- monoclinic BaBePO₄F in Cc, no. 9, at 300 K: r2SCAN cubic force at classical thermal amplitudes (% of harmonic) 14, Γ_4ph as a percentage of Γ_total for heat-carrying phonons 9, percentage of κ_lat carried by phonon coherences 12
- AgNO₃ phase II, electrons as charge carriers: r²SCAN+SOC largest ratio of power factor to scattering time at 300 K 4.2 ×10¹⁰ W/(m K² s), largest ratio of power factor to scattering time at 600 K 9.4 ×10¹⁰ W/(m K² s), largest ratio of power factor to scattering time at 900 K 12 ×10¹⁰ W/(m K² s)
- rhombohedral HfHgCs₂Cl₆ in R3̄m, no. 166: r²SCAN+rVV10 ΔHf -2.06 eV/atom
- monoclinic MnLiF₄(001) surface in P2₁/c, no. 14, 13.1 Å film: HSE06 surface electron affinity χ 4.67 eV
- tetragonal Li₈Si in I4/mmm, no. 139: r²SCAN+rVV10 density of electronic states g(E) within roughly 0.2 eV on either side of the Fermi level 0.283 states/eV per atom
- orthorhombic Rh₂LaCa₂ in Immm, no. 71: r2SCAN Rh–Rh nearest-neighbor distance 2.71 angstrom, minimum lanthanum–rhodium bond distance d_min 2.73 angstrom, minimum calcium–rhodium bond distance d_min 3.11 angstrom
- monoclinic Hf₃O₃N₂ in Cm, no. 8: r²SCAN shifted to the HSE06 gap long-wavelength refractive index 2.19, ε_inf 4.81, refractive index at 589 nm 2.25, Δn (long-wavelength limit) 0.146, Δn at 589 nm 0.175, Abbe number 28
- Ir: the RPA on the bulk modulus (on r²SCAN's orbitals) random phase approximation (RPA) bulk modulus B 360 GPa; vs lab value: bulk modulus 358 GPa (298 K)
- L21 SnCrRu₂: r2SCAN average volume per atom 14.8 Å³ per atom
- tetragonal MnCr₈ in I4/mmm, no. 139: r2SCAN (remark: metallic, and in good metals electrons carry most of the heat) K/μ 0.75, longitudinal sound velocity 5.82 km s⁻¹, shear-wave speed cs 4.03 km s⁻¹, mean sound velocity vm 4.39 km s⁻¹, TD 553 K, κL,min 1.4 W/mK
- HfZrZn in Fmmm: r2SCAN (remark: metallic, and in good metals electrons carry most of the heat) K/μ 3.33, longitudinal sound velocity 4.05 km s⁻¹, shear-wave speed cs 1.88 km s⁻¹, mean sound velocity vm 2.11 km s⁻¹, TD 233 K, κL,min 0.60 W/mK
- LaSi2P6 in Cmc21, C on P's site, site 4a at 0 0.16 0.72, in the growth that favours it most: r²SCAN with HSE06 band edges defect formation energy ΔHD,q (q = +1, EF = EV) 2.18 eV, defect formation energy ΔHD,q (q = 0, EF = EV) 2.03 eV, defect formation energy ΔHD,q (q = -1, EF = EV) 2.46 eV